At the r²SCAN with HSE06 band edges level, Sn vacancy in AgSnO(PO4) (space group C2/c) (in equilibrium with the phases into which the crystal would decompose) (remark: further charges may be stable) shows a formation energy E_f of the defect with charge -2 for a Fermi level at the top of the valence band of 5.70 eV, a formation energy E_f of the defect with charge -3 for a Fermi level at the top of the valence band of 8.00 eV and a formation energy E_f of the defect with charge -4 for a Fermi level at the top of the valence band of 11.53 eV.